Au4Tl3Sn4 [Immm, no. 71] by r2SCAN meta-GGA -> net spin moment 0.0 μB/atom
Sc6Co2Zn [Immm, no. 71] by r2SCAN meta-GGA -> net spin moment 0.0 μB/atom
CoPd8 [I4/mmm, no. 139] by r2SCAN meta-GGA -> net spin moment 0.5 μB/atom
Cu9Ge [P1, no. 1] by r2SCAN meta-GGA -> net spin moment 0.0 μB/atom
BaCuScTe3 [Cmcm, no. 63] by r2SCAN+rVV10 -> net spin moment 0.0 μB/atom
Cu2MgSnS4 [I-4] by r2SCAN+rVV10 -> net spin moment 0.0 μB/atom
Co3CuAl2 [P4mm], +1.5% biaxial strain in the (001) plane by r2SCAN meta-GGA -> net spin moment 0.7 μB/atom
Ti3Mn2NiSb3 [Imm2, no. 44] by r2SCAN meta-GGA -> net spin moment 0.3 μB/atom